DFT results

EuMgCdTl intermetallic in F$\bar{4}$3m by DFT-r2SCAN => nearest neighbours (Eu–Cd) 3.22 Å, nearest neighbours (Eu–Tl) 3.22 Å, nearest neighbours (Mg–Cd) 3.22 Å
MgIn$_2$(BO$_3$)$_2$ in P$\bar{1}$ by r2SCAN shifted to the HSE06 gap => onset of direct absorption at 1 per μm 4.13 eV, theoretical onset above band gap 0.67 eV, onset of direct absorption at 10 per μm 4.20 eV, direct absorption at 589 nm 0.00 per μm, efficiency of an ideal solar cell 0.5 μm thick by direct absorption 0.0 %
Li$_2$Tm$_3$Ge$_3$ (lithium thulium germanide) in Cmcm, (130) facet, 2 Li termination above Tm$_2$Ge$_2$ by DFT-r2SCAN => outer atoms move out from slab middle (Li) 0.17 Å
amorphous In-Sn-Zn-Ge-O (cation ratio In:Sn:Zn:Ge = 51:29:12:8) by r2SCAN+rVV10 (remark: a learned potential made the glass) => density 6.49 g/cm³
Ca$_6$Ag$_5$Ge (calcium silver germanide) in Cmmm by DFT-r2SCAN => unscreened plasma energy of free electrons 3.87 eV, least unscreened plasma energy over polarisations 3.77 eV, lowest plasmon 10.37 eV, plasmonic quality −ε1/ε2 at 633 nm 1.2, sunlight absorbed by an opaque piece 33 %, daylight through a 10 nm film 50 %
chalcopyrite copper indium ditelluride, point defect Te$_\text{In}$ by r2SCAN+rVV10 with HSE06 band edges => zero phonon line (hole capture at charge -1) 0.63 eV, relaxation energy (hole capture at charge -1) 0.25 eV, mean phonon energy (hole capture at charge -1) 8 meV, lower bound on the Huang Rhys factor (hole capture at charge -1) 30.1, classical barrier to nonradiative capture (hole capture at charge -1) 0.14 eV, emission peak if radiative (hole capture at charge -1) 0.38 eV
Y$_6$PdAs$_2$Se$_3$ in C2/m by DFT-r2SCAN => electrons per atom (filled shells, Y 4d) 2.0, electrons per atom (filled shells, Pd 4d) 9.3, band centre from the Fermi level (filled shells, Pd 4d) -3.59 eV, electrons per atom (filled shells, As 4s) 1.5, band centre from the Fermi level (filled shells, As 4s) -11.31 eV, electrons per atom (filled shells, As 4p) 4.0
MgNiF$_5$ (magnesium nickel fluoride) in C2/c by r2SCAN+U => energy above hull 43 meV/atom, density 3.67 g/cm³
lautite (CuAsS) by r2SCAN+rVV10 => transmittance of daylight through a film 10 nm thick 37 %, plasmonic quality −ε1/ε2 at 633 nm 0.00, reflectance at 633 nm 35 %, contrast of the reflectance between polarisations at 633 nm 5 points
Sn$_3$S$_2$I$_2$ in C2/m by DFT-HSE06 => theoretical band gap 1.33 eV
MgCo$_5$Ga$_4$ intermetallic in P4/mmm by DFT-r2SCAN => shear modulus 91.1 GPa, Young's modulus 222 GPa, Poisson ratio 0.22, density 8.18 g/cm³, hydrostatic bulk modulus 130 GPa, universal anisotropy index 0.40
Ga4As3P in P-43m, O on P's site by r2SCAN with HSE06 band edges => transition level above valence band (+1/-1) 1.02 eV, transition level below conduction band (+1/-1) 0.65 eV
Bi$_2$ScInO$_6$ (bismuth scandium indium oxide) in R3 by DFT-r2SCAN (remark: signs depend on the cell's orientation) => electrons' part of the Pockels coefficient (r33) 0.85 pm/V, electrons' part of the Pockels coefficient (r13) 0.85 pm/V, electrons' part of the Pockels coefficient (r51) 0.91 pm/V, electrons' part of the Pockels coefficient (r22) 0.12 pm/V, electrons' part of the Pockels coefficient (r11) -0.10 pm/V, electrons' part of the Pockels coefficient (r41) 0.00 pm/V
AgBS$_2$ in P2$_1$ by DFT-r2SCAN => elastic constant (C11) 40.9 GPa, elastic constant (C12) 26.9 GPa, elastic constant (C13) 29.6 GPa, elastic constant (C22) 34.1 GPa, elastic constant (C23) 28.5 GPa, elastic constant (C33) 111 GPa
O'3-sodium nickelate by r2SCAN+U => rms displacement along one axis at 0 K (Na) 0.057 Å, rms displacement along one axis at 0 K (Ni) 0.035 Å, rms displacement along one axis at 0 K (O) 0.052 Å
CuNiF$_2$ (copper nickel fluoride) in R$\bar{3}$m by r2SCAN+U+rVV10 => plasma frequency 3.80 eV, rms Fermi velocity 9.42 ×10⁵ m/s, resistivity times mean free path 31.9 ×10⁻¹⁶ Ω m², lowest plasma frequency 0.16 eV, highest plasma frequency 4.66 eV, resistivity times mean free path along best axis 21.3 ×10⁻¹⁶ Ω m²
SiGe(110) with a Si(110) overlayer by r2SCAN+rVV10 => work of separation 3.38 J/m², shortest distance across 2.36 Å, interface dipole 0.04 eV
HgCd3S4 in Pmn21 by r2SCAN+rVV10 => electrons per atom (filled shells, Hg 5d) 10, band centre from the valence band top (filled shells, Hg 5d) -6.09 eV, electrons per atom (filled shells, Cd 4d) 10, band centre from the valence band top (filled shells, Cd 4d) -7.70 eV, electrons per atom (filled shells, S 3p) 5.2, band centre from the valence band top (filled shells, S 3p) -2.18 eV
Sr$_2$BiScO$_6$ (strontium bismuth scandium oxide) in P2$_1$/c by r2SCAN shifted to the HSE06 gap => onset of direct absorption at 1 per μm 4.03 eV, theoretical onset above band gap 0.32 eV, onset of direct absorption at 10 per μm 4.36 eV, direct absorption at 589 nm 0.00 per μm, efficiency of an ideal solar cell 0.5 μm thick by direct absorption 0.1 %
HfTi$_2$AuC (hafnium titanium gold carbide) in P4/mmm by DFT-r2SCAN => mean Bader basin volume (Hf) 13.2 Å³, mean Bader basin volume (Ti) 10.4 Å³, mean Bader basin volume (Au) 30.1 Å³, mean Bader basin volume (C) 13.4 Å³
AuGaS$_2$ (gold gallium sulfide) in R$\bar{3}$m by HSEsol => theoretical widest gap near the Fermi level 1.363 eV, theoretical gap between filled and empty levels 1.363 eV
Ag$_x$Cu$_{1-x}$AlO$_2$ (x = 0.633) in R$\bar{3}$m, substitutionally disordered alloy by DFT-HSE06 => theoretical band gap with spin-orbit coupling 2.91 eV
Ti6CoPt in I4/mmm, +1% biaxial strain in the (001) plane by MS-PBEl (remark: doubtful: the average over energy may be far from the value at the Fermi level itself, and can even change the other way) => density of states within about 0.2 eV of the Fermi level 1.227 states/eV per atom
lithium metatantalate (LiTaO$_3$) in Pnma, point defect Ta$_\text{Li}$ by DD-RSH-CAM => transition level above valence band (+4/+3) 3.87 eV, transition level below conduction band (+4/+3) 1.56 eV, transition level above valence band (+3/+2) 4.57 eV, transition level below conduction band (+3/+2) 0.86 eV